DFT results

Q: What does r²SCAN+U give for orthorhombic BaCu<sub>2</sub>Ge<sub>2</sub>O<sub>7</sub> (Pnma, orthorhombic)?
A: The electric field gradient (EFG) V<sub>zz</sub> at barium nuclei is -7.39 ×10²¹ V/m², the η of the EFG at Ba is 0.20, the magnitude of e²qQ/h at the Ba site is 42.2 MHz, the position of the highest-frequency peak in the barium NQR spectrum is 21.2 MHz, the electric field gradient (EFG) V<sub>zz</sub> at copper nuclei is -8.08 ×10²¹ V/m² and the η of the EFG at Cu is 0.31.

Q: What does r²SCAN give for trigonal Rb<sub>3</sub>CaHg<sub>2</sub>F<sub>9</sub> (P-3m1, trigonal)?
A: The electric field gradient (EFG) V<sub>zz</sub> at calcium nuclei is -0.059 ×10²¹ V/m², the η of the EFG at Ca is 0.00, the magnitude of e²qQ/h at the Ca site is 0.058 MHz and the position of the highest-frequency peak in the calcium NQR spectrum is 0.012 MHz.

Q: What does r²SCAN give for tetragonal BaAg<sub>2</sub>As<sub>2</sub> (I4/mmm, tetragonal)?
A: The electric field gradient (EFG) V<sub>zz</sub> at barium nuclei is 1.03 ×10²¹ V/m², the η of the EFG at Ba is 0.00, the magnitude of e²qQ/h at the Ba site is 5.88 MHz, the position of the highest-frequency peak in the barium NQR spectrum is 2.94 MHz, the electric field gradient (EFG) V<sub>zz</sub> at silver nuclei is -0.85 ×10²¹ V/m² and the η of the EFG at Ag is 0.00.

Task: estimate the r²SCAN+rVV10 result for monoclinic KCdZnBr<sub>5</sub> (C2/c, monoclinic).
Answer: electric field gradient (EFG) V<sub>zz</sub> at potassium nuclei 1.72 ×10²¹ V/m², η of the EFG at K 0.02, magnitude of e²qQ/h at the K site 2.51 MHz, position of the highest-frequency peak in the potassium NQR spectrum 1.26 MHz, electric field gradient (EFG) V<sub>zz</sub> at cadmium nuclei -8.12 ×10²¹ V/m² and η of the EFG at Cd 0.38

Task: estimate the r²SCAN result for Ti3NbIn2C2 (P3m1).
Answer: electric field gradient (EFG) V<sub>zz</sub> at niobium nuclei 3.29 ×10²¹ V/m², η of the EFG at Nb 0.00, magnitude of e²qQ/h at the Nb site 25.5 MHz and position of the highest-frequency peak in the niobium NQR spectrum 4.25 MHz

Task: estimate the r²SCAN result for hexagonal Sc<sub>3</sub>Ru<sub>3</sub>Ge<sub>2</sub>B (P-62m, hexagonal).
Answer: electric field gradient (EFG) V<sub>zz</sub> at scandium nuclei -1.11 ×10²¹ V/m², η of the EFG at Sc 0.74, magnitude of e²qQ/h at the Sc site 5.92 MHz, position of the highest-frequency peak in the scandium NQR spectrum 1.20 MHz, electric field gradient (EFG) V<sub>zz</sub> at ruthenium nuclei 4.89 ×10²¹ V/m² and η of the EFG at Ru 0.75

Task: estimate the r²SCAN+rVV10 result for orthorhombic Rb<sub>2</sub>CoMnS<sub>4</sub> (Fddd, orthorhombic).
Answer: electric field gradient (EFG) V<sub>zz</sub> at sulfur nuclei -5.37 ×10²¹ V/m², η of the EFG at S 0.59, magnitude of e²qQ/h at the S site 9.00 MHz and position of the highest-frequency peak in the sulfur NQR spectrum 4.76 MHz

Q: What does r²SCAN+U give for tetragonal Mn<sub>2</sub>GaO<sub>4</sub> (P4<sub>1</sub>22, tetragonal)?
A: The electric field gradient (EFG) V<sub>zz</sub> at gallium nuclei is 5.72 ×10²¹ V/m², the η of the EFG at Ga is 0.61, the magnitude of e²qQ/h at the Ga site is 23.6 MHz and the position of the highest-frequency peak in the gallium NQR spectrum is 12.5 MHz.

Task: estimate the r²SCAN result for orthorhombic VMn<sub>2</sub>B<sub>4</sub> (Immm, orthorhombic).
Answer: electric field gradient (EFG) V<sub>zz</sub> at vanadium nuclei 1.65 ×10²¹ V/m², η of the EFG at V 0.08, magnitude of e²qQ/h at the V site 2.08 MHz, position of the highest-frequency peak in the vanadium NQR spectrum 0.445 MHz, electric field gradient (EFG) V<sub>zz</sub> at manganese nuclei -0.93 ×10²¹ V/m² and η of the EFG at Mn 0.55

Task: estimate the r²SCAN result for trigonal BaCu<sub>3</sub>GaS<sub>4</sub> (P3<sub>2</sub>21, trigonal).
Answer: electric field gradient (EFG) V<sub>zz</sub> at barium nuclei 6.78 ×10²¹ V/m², η of the EFG at Ba 0.41, magnitude of e²qQ/h at the Ba site 38.7 MHz, position of the highest-frequency peak in the barium NQR spectrum 19.9 MHz, electric field gradient (EFG) V<sub>zz</sub> at gallium nuclei 2.83 ×10²¹ V/m² and η of the EFG at Ga 0.73

Q: What does r²SCAN give for Zr2Pd3Cu4 (C2/m)?
A: The electric field gradient (EFG) V<sub>zz</sub> at zirconium nuclei is 4.07 ×10²¹ V/m², the η of the EFG at Zr is 0.12, the magnitude of e²qQ/h at the Zr site is 17.3 MHz and the position of the highest-frequency peak in the zirconium NQR spectrum is 5.18 MHz.

Q: What does r²SCAN+rVV10 give for trigonal AlH<sub>4</sub> (P-31m, trigonal)?
A: The electric field gradient (EFG) V<sub>zz</sub> at aluminum nuclei is 0.42 ×10²¹ V/m², the η of the EFG at Al is 0.00, the magnitude of e²qQ/h at the Al site is 1.48 MHz and the position of the highest-frequency peak in the aluminum NQR spectrum is 0.443 MHz.